First-principles data

formula & space group & method & result & experimental value \\
\hline
monoclinic RuTiF8 & P21/c & r²SCAN+U & crystal density 3.82 g/cc; energy relative to the most stable decomposition products 31 meV atom⁻¹ & - \\
trigonal ScTh2H6 & P-3m1 & r²SCAN+rVV10 & crystal density 7.82 g/cc; energy relative to the most stable decomposition products 46 meV atom⁻¹; cohesive energy 4.05 eV per atom; density of states at the Fermi energy 0.22 per eV per atom & - \\
MgAuGa4 & I4/mcm & PBEsol & crystal density 7.60 g/cc; density of states at the Fermi energy 0.32 per eV per atom & - \\
orthorhombic PtPdI8 & Pmmm & rev-vdW-DF2 & crystal density 6.54 g/cc; energy relative to the most stable decomposition products 37 meV atom⁻¹; density of states at the Fermi energy 0.47 per eV per atom & - \\
monoclinic ScBiO4 & C2/c & r2SCAN & crystal density 7.35 g/cc; energy relative to the most stable decomposition products 69 meV atom⁻¹; cohesive energy 5.04 eV per atom & - \\
orthorhombic ordered Sr0.5Ca0.5Al & Amm2 & r2SCAN & crystal density 2.40 g/cc; energy relative to the most stable decomposition products 52 meV atom⁻¹; cohesive energy 2.99 eV per atom; density of states at the Fermi energy 0.64 per eV per atom & - \\
rutile germanium dioxide & - & r2SCAN & crystal density 6.22 g/cc; energy relative to the most stable decomposition products -472 meV atom⁻¹; cohesive energy 5.00 eV per atom & density 6.28 g/cm³ (rutile, 298 K), cohesive energy 340.9 kcal/mol (rutile) \\
trigonal Rh2Ru4Ti3Sb3 & P-3m1 & r2SCAN & crystal density 9.90 g/cc; cohesive energy 5.31 eV per atom; density of states at the Fermi energy 0.38 per eV per atom & - \\
rhombohedral K2SiH3F3 & R3m & r²SCAN+rVV10 & crystal density 2.30 g/cc; cohesive energy 3.68 eV per atom & - \\
rhombohedral Au3NaCs2As2 & R-3m & r²SCAN+rVV10 & crystal density 7.47 g/cc; cohesive energy 3.05 eV per atom & - \\
Ba13Ir2Cd4 & Immm & r2SCAN & crystal density 4.65 g/cc; cohesive energy 2.52 eV per atom; density of states at the Fermi energy 0.78 per eV per atom & - \\
monoclinic AgCs3O2 & C2/c & r2SCAN & crystal density 5.02 g/cc; cohesive energy 2.78 eV per atom & - \\